First-principles data

Q: What does r²SCAN give for the 193Ir Mössbauer spectrum of PdIrO4 (P2/m)?
A: The Ir isomer shift relative to Ir metal is -0.39 mm/s.

Q: What does r²SCAN give for the 193Ir Mössbauer spectrum of Sc3Ir2Pd (P4/mmm)?
A: The Ir isomer shift relative to Ir metal is 1.33 mm/s.

Task: estimate the r²SCAN result for the 193Ir Mössbauer spectrum of orthorhombic Bi2 Ir1 Sc5 (Pnma).
Answer: Ir isomer shift relative to Ir metal 3.00 mm/s

Q: What does r²SCAN give for the 193Ir Mössbauer spectrum of cubic Ir1 Ru1 Sc1 Si1 (F-43m)?
A: The Ir isomer shift relative to Ir metal is -0.32 mm/s and the quadrupole splitting ΔE<sub>Q</sub> of Ir is 0.00 mm/s.

Q: What does r2SCAN+rVV10 give for the 193Ir Mössbauer spectrum of rhombohedral Ba1 Ir1 Sb2 (R-3m)?
A: The Ir isomer shift relative to Ir metal is -0.80 mm/s.

Task: estimate the r²SCAN result for the 193Ir Mössbauer spectrum of tetragonal Co2 Ga3 Ir1 (P4/mmm).
Answer: Ir isomer shift relative to Ir metal -1.06 mm/s